First-principles data

## Ag2GeF8 (space group C2/m)
r2SCAN+rVV10 results
Weiss temperature: -40 K

## RbBiMnTe3 (space group P21/m)
r²SCAN results
Weiss temperature: -714 K